Computed values

compound  space group  case  functional  remark  result
SrSe(100)/Ca4P2O(001) interface, lattice match 2  -  -  r2SCAN+rVV10 with HSE06 band edges  -  E_v(SrSe) - E_v(Ca4P2O) -1.10 eV; E_c(SrSe) - E_c(Ca4P2O) -0.195 eV
Nb2Ru3Ge2  R3m  (01-15) facet, Nb termination above Ru and Ge and, on the other side, Ge termination above Ru and Nb  r²SCAN  -  mean surface excess energy per unit area 2.25 J m⁻²; average of the principal surface stresses (mean of both faces, tension positive) 2.2 N/m
CaMgCu2Ge2  P-3m1  -  r²SCAN  -  400–700 nm absorption cross section per volume of a sphere in water in the small-particle limit 16 μm²/μm³; 700–1350 nm absorption cross section per volume of a sphere in water in the small-particle limit 8.9 μm²/μm³
ZnGa2SeS3  P1  -  r²SCAN  -  powder d_eff 16.9 pm/V; maximum SHG coefficient d for parallel pump and harmonic polarizations 24.9 pm/V; Miller coefficient 0.153 pm/V
BiSn5Se7  Cmcm  -  r2SCAN+rVV10  -  bare plasma frequency ω_pl 2.06 eV; root-mean-square Fermi velocity 3.38 ×10⁵ m/s; electrical resistivity times electron MFP 43.9 ×10⁻¹⁶ Ω m²; minimum plasma frequency 1.62 eV; maximum Drude plasma frequency 2.51 eV; product of resistivity and electron mean free path along the most favourable axis 31.6 ×10⁻¹⁶ Ω m²
ScCoB4  Pbam  -  r²SCAN  -  interband imaginary permittivity ε″ at 0.5 eV 47; interband imaginary permittivity ε″ at 0.75 eV 33; interband imaginary permittivity ε″ at 1 eV 29; interband imaginary permittivity ε″ at 1.25 eV 19; interband imaginary permittivity ε″ at 1.5 eV 15; interband imaginary permittivity ε″ at 2 eV 15
ScCo2Ga3  Cmcm  -  r²SCAN  -  density of states at the Fermi level 0.48 per eV per atom
Na2V(CO3)(SO4)  P2_1/m  -  r2SCAN+U  -  enthalpy of formation -1.9 eV per atom
SrCd2Sb2  P-3m1  -  r2SCAN+rVV10  -  vibrational Helmholtz free energy at 50 K 17 meV atom⁻¹; vibrational Helmholtz free energy at 100 K 9 meV atom⁻¹; vibrational Helmholtz free energy at 200 K -22 meV atom⁻¹; vibrational Helmholtz free energy at 298 K -64 meV atom⁻¹; vibrational Helmholtz free energy at 600 K -239 meV atom⁻¹; vibrational Helmholtz free energy at 1000 K -531 meV atom⁻¹
Tl2Ac2HfS6  C2/m  -  r2SCAN+rVV10  -  volume per atom 30 Å^3/atom
Cu2HgSiTe3Se  Cm  N replacing Te (N_Te), Wyckoff site 4b, x = 0.13, y = 0.23, z = 0.76, growth conditions minimizing the defect formation energy  r2SCAN+rVV10 with HSE06 band edges  -  energy of defect formation with the Fermi level at the gap centre 3.29 eV
Ra2Fe2O5  P4/mmm  -  r2SCAN+U  -  DOS effective mass m_d* of the conduction band 0.82 m_e; CB effective density of states at room temperature 1.8e+19 cm^-3; spacing of the two lowest conduction bands in the spin channel of the CBM 0.81 eV; m_h* 1.9 m_e; density of states effective mass of holes 5.3 m_e; 300 K effective density of valence-band states N_V 3e+20 cm^-3
Pt4Ag4Ga  R-3m  -  revTPSS  -  D_calc 14.54 g cm⁻³; D(E_F) 0.37 per eV per atom
LiC3O3N3H3Cl  R3m  -  r2SCAN and r2SCAN+rVV10  -  static dielectric constant ε_0 4
Fe4Pt5Zn  P4/mmm  -  r²SCAN  metallic, and in good metals electrons carry most of the heat  Pugh's ratio B/G 2.50; longitudinal acoustic velocity 4.67 km s⁻¹; sound velocity v_T (shear mode) 2.39 km s⁻¹; mean sound velocity v_m 2.67 km s⁻¹; Θ_D 331 K; minimum lattice contribution to the thermal conductivity 0.91 W m-1 K-1
RbNpF6  R-3  237Np Mössbauer effect  r²SCAN  -  isomer shift (IS) at the Np site relative to NpAl2 -39 mm/s
Zr2S3Se  C2/m  -  PET-MAD-S 1.6+D3(BJ) (machine-learned potential)  -  enthalpy of formation -1.8 eV per atom
BaCr(PO4)2  C2/m  temp. 300 K  r2SCAN+U  -  3rd-order/2nd-order force ratio in percent for thermal displacements with classical statistics 14; % of heat-carrying phonon scattering from 4ph processes 12; Wigner coherence term as a percentage of total κ_L 8
ScIrSi2  Pnma  193Ir Mössbauer spectrum  r²SCAN  -  chemical isomer shift of Ir relative to iridium metal -0.08 mm/s
CaBi2Se4  Pnma  -  r²SCAN  -  theoretical E_gap 1.6 eV
Ag6Br5F  P3m1  -  r2SCAN+rVV10  -  m_h* (ab plane) 1.2 m_e
TiSn2Se6  C2/m  -  r2SCAN+rVV10  -  convex hull distance ΔE_hull 53 meV atom⁻¹; atomisation energy per atom 3.79 eV per atom; D_calc 5.50 g cm⁻³; ΔE_f with SOC -0.674 eV per atom
GdYbRh2B2N2  P4mm  -  r²SCAN  -  enthalpy of formation -1.2 eV per atom
MgCuZn2Se4  I-42m  -  r2SCAN+D3(BJ)  doubtful: it includes the strain energy of another functional's geometry  enthalpy of formation -0.7 eV per atom